Simulation summary

r²SCAN+SOC run on Y3InO6 (Cmc21), electrons finished: highest power factor over relaxation time (300 K) = 2.9 ×10¹⁰ W/(m K² s), highest power factor over relaxation time (600 K) = 7.7 ×10¹⁰ W/(m K² s), highest power factor over relaxation time (900 K) = 13 ×10¹⁰ W/(m K² s)